changoite (Na₂Zn(SO₄)₂·4H₂O) / r²SCAN (remark: without LO-TO splitting) / top optical phonon 3536 cm⁻¹
SrTlO₂Cl (P2₁/m) / r2SCAN shifted to the HSE06 gap / refractive index at 589 nm (nearly perpendicular to the bc plane) 1.77 / refractive index at 589 nm (along b) 1.79 / refractive index at 589 nm (at 6° from c) 1.98
AmKBr₃ (Cmcm) / HSE / calculated least direct gap 2.14 eV
Sm-type thulium / r²SCAN / electrons per atom (filled shells, Tm 5d) 2.0 / band centre from the Fermi level (filled shells, Tm 5d) -1.13 eV